ZnGaSnSb3 (space group Imm2) by r2SCAN+rVV10 → elastic stiffness C44 36.4 GPa, elastic stiffness C55 36.5 GPa, elastic stiffness C66 19.9 GPa
C2H8Li2N8O8 (space group C2/c) by r2SCAN+rVV10 → elastic stiffness C11 82.9 GPa, elastic stiffness C12 32.8 GPa, elastic stiffness C13 28.6 GPa, elastic stiffness C22 91.7 GPa, elastic stiffness C23 14.2 GPa, elastic stiffness C33 41.3 GPa
Sr3Pd2Ag4 (space group C2/m) by r²SCAN → elastic stiffness C11 69.0 GPa, elastic stiffness C12 47.6 GPa, elastic stiffness C13 30.4 GPa, elastic stiffness C22 92.2 GPa, elastic stiffness C23 45.7 GPa, elastic stiffness C33 73.2 GPa
Au3Pt5 (space group Cmmm) by r²SCAN → elastic stiffness C44 67.0 GPa, elastic stiffness C55 59.0 GPa, elastic stiffness C66 48.3 GPa
PdPS (space group Pbcn) by r2SCAN+rVV10 → elastic stiffness C11 55.9 GPa, elastic stiffness C12 35.1 GPa, elastic stiffness C13 27.9 GPa, elastic stiffness C22 240 GPa, elastic stiffness C23 53.3 GPa, elastic stiffness C33 282 GPa
BiGd3O3 (space group C2/m) by r²SCAN → elastic stiffness C44 44.1 GPa, elastic stiffness C55 45.8 GPa, elastic stiffness C66 45.3 GPa, elastic stiffness C15 6.9 GPa, elastic stiffness C25 3.6 GPa, elastic stiffness C35 -10.0 GPa
SrCuMgP2O8 (space group P-1) by r²SCAN → elastic stiffness C44 61.5 GPa, elastic stiffness C55 48.9 GPa, elastic stiffness C66 54.1 GPa, elastic stiffness C14 9.0 GPa, elastic stiffness C15 22.6 GPa, elastic stiffness C16 6.4 GPa
Cr2CoSeS3 (space group Imm2) by r²SCAN → elastic stiffness C44 51.3 GPa, elastic stiffness C55 53.0 GPa, elastic stiffness C66 34.4 GPa
MnCoGe (space group P-62m) by r²SCAN → elastic stiffness C11 295 GPa, elastic stiffness C12 127 GPa, elastic stiffness C13 81.2 GPa, elastic stiffness C33 170 GPa, elastic stiffness C44 83.8 GPa
GaCuBa2S4 (space group P21/m) by r²SCAN → elastic stiffness C11 100 GPa, elastic stiffness C12 37.9 GPa, elastic stiffness C13 41.0 GPa, elastic stiffness C22 82.1 GPa, elastic stiffness C23 22.8 GPa, elastic stiffness C33 119 GPa
Os2U (space group P63/mmc) by r²SCAN → elastic stiffness C11 307 GPa, elastic stiffness C12 214 GPa, elastic stiffness C13 210 GPa, elastic stiffness C33 229 GPa, elastic stiffness C44 19.7 GPa
La3In4Ga2 (space group C2/m) by r²SCAN → elastic stiffness C46 -3.0 GPa